DFT results

Hg2Cd3ZnS4Se2 [P1, #1] by PET-OMat-S (machine-learned potential) => unit-cell volume 317.8 Å³, number of atoms in the cell 12
C8H10N4Se2 [C2/c, #15] by r2SCAN+rVV10 => unit-cell volume 1010 Å³, number of formula units Z 4